r2SCAN+rVV10 predicts that a random solid solution of (BixAu1−x)2Se3 (x = 0.861) (R-3m, no. 166) has an energy of formation of -0.33 eV per atom.